Computed values

HgZnSeS (R3m, no. 160)
functional: HSE06 with spin-orbit coupling
difference between the direct and fundamental band gaps (HSE06+SOC): 0.00 eV
SOC-induced band gap narrowing (HSE06): 0.06 eV

chalcopyrite CdSnP2 (I-42d, no. 122)
functional: HSE06 with spin-orbit coupling
difference between the direct and fundamental band gaps (HSE06+SOC): 0.00 eV
SOC-induced band gap narrowing (HSE06): 0.01 eV